Computed values

vdW-DF3-opt2 gives Cu₂Pd₃ (#139) a unit cell volume (10 atoms) of 136.3 Å³. MACE-MPA-0 (machine-learned potential) predicts that alpha-quartz GeO₂ (#152) has a unit cell volume of 129.3 Å³ and a number of atoms in the cell of 9. LDA gives zinc-blende AlSb a unit cell volume (Z = 4) of 230.7 Å³ and a volume per atom of 28.84 Å³. vdW-DF-cx gives TiO2 (C2/m) a unit cell volume of 210.1 Å³ and a number of atoms in the cell of 18. HSE06 predicts that BeO₄Te (#82) has a unit cell volume of 184.4 Å³ and a number of atoms in the cell of 12. PBE gives Ga₂Mn₆NiRh₆ (#227) a unit cell volume of 1726 Å³ and a number of atoms in the cell of 120. r2SCAN+D4 predicts that Ti2Te (P4/nmm) has a unit cell volume of 130.0 Å³ and a number of atoms in the cell of 6. PBEsol predicts that ZrVCu2Si4 (P4mm) has a unit cell volume (8 atoms) of 110.1 Å³. r2SCAN predicts that Si₃Ti₅ (#140) has a unit cell volume (Z = 4) of 484.8 Å³. r2SCAN gives AsIn₇N₂P₄ (#160) a unit cell volume (hexagonal axes, Z = 3) of 968.0 Å³. HSE06 gives O₄RuTl (#14) a unit cell volume of 288.0 Å³, a number of atoms in the cell of 24 and a volume per atom of 12.00 Å³. revPBE+D3(BJ) gives rock-salt BaO (Fm-3m) a unit cell volume of 171.8 Å³ and a number of formula units Z of 4.